Computed values

[r²SCAN+rVV10] Sn6Te3SeS2 in C2/m: elastic constant C11 = 92.6 GPa, elastic constant C12 = 24.9 GPa, elastic constant C13 = 39.1 GPa, elastic constant C22 = 89.1 GPa, elastic constant C23 = 38.0 GPa, elastic constant C33 = 73.9 GPa